Calculated properties

Within r²SCAN, GdMg₃ (Fm3̄m, No. 225) is found to have a calculated band gap of 0.00 eV.

GaBNAs (P-6m2) was studied in r2SCAN+D3(BJ), where its hole mass (harmonic mean over directions) equals 0.190 m_e.

K2Cu4Am4S9 (C2/m) was studied in r²SCAN, where its nearest neighbours (Cu–S) equals 2.32 Å, its nearest neighbours (Am–S) equals 2.69 Å and its nearest neighbours (K–S) equals 3.19 Å.

Within r²SCAN, Zr4RhSi (P4/mcc) is found to have a field gradient Vzz (Si) of 4.85 ×10²¹ V/m² and a field gradient's asymmetry (Si) of 0.00.

Within r²SCAN, Hf6RuSi2 (P-62m) is found to have a colour CIELAB (L*) of 77, a colour CIELAB (a*) of 4, a colour CIELAB (b*) of 1 and a colour CIELAB (C*) of 4.

Ba₃InSn₈ (P3m1, No. 156) was studied in r²SCAN, where its electrons per atom (filled shells, Sn 5s) equals 1.6, its band centre from the Fermi level (filled shells, Sn 5s) equals -6.94 eV, its electrons per atom (filled shells, Sn 5p) equals 2.8 and its band centre from the Fermi level (filled shells, Sn 5p) equals -2.75 eV.

N_Se in K₃NbSe₄ (Pnma, No. 62) (Wyckoff 4c, x = 0.19, y = 0.25, z = 0.76, in the chemical potential limit that most favors the defect) was studied in r2SCAN+rVV10 with HSE06 band edges (remark: further charges may be stable), where its formation energy with Fermi level at valence band top (charge +1) equals 2.63 eV, its formation energy with Fermi level at valence band top (charge 0) equals 2.12 eV and its formation energy with Fermi level at valence band top (charge -1) equals 3.06 eV.

barium oxychloride (P6₃mc, No. 186) was studied in r2SCAN and r2SCAN+rVV10, where its highest polar longitudinal frequency equals 374 cm-1.

Oᵢ in wolframite-type scandium tantalate was studied in r2SCAN with HSE06 band edges, where its unpaired electrons (charge +3) equals 1, its unpaired electrons (charge +2) equals 0.00, its unpaired electrons (charge +1) equals 1, its unpaired electrons (charge 0) equals 0.00 and its unpaired electrons (charge -2) equals 0.00.

P4̄m2 AlInP₂ (100) [zincblende (110)] covered by F4̄3m GaAs (110) was studied in r2SCAN+rVV10, where its work of separation equals 1.96 J/m², its shortest distance across equals 2.36 Å and its interface dipole equals -0.0608 eV.

The 119Sn nuclear gamma resonance (NGR) spectrum of MnRh₄Zn₂Sn (P4/mmm, No. 123) was studied in r²SCAN, where its isomer shift against CaSnO3 or SnO2 (Sn) equals 1.29 mm/s, its quadrupole splitting (Sn) equals -0.09 mm/s, its field gradient Vzz (Sn) equals 0.98 ×10²¹ V/m² and its field gradient's asymmetry (Sn) equals 0.66.

ZnFeGe2O6 (C2/c) was studied in r2SCAN+U, where its field gradient Vzz (Zn) equals -7.65 ×10²¹ V/m², its field gradient's asymmetry (Zn) equals 0.16, its quadrupole coupling size (Zn) equals 22.6 MHz, its highest NQR line (Zn) equals 6.73 MHz, its field gradient Vzz (Fe) equals 19.1 ×10²¹ V/m² and its field gradient's asymmetry (Fe) equals 0.20.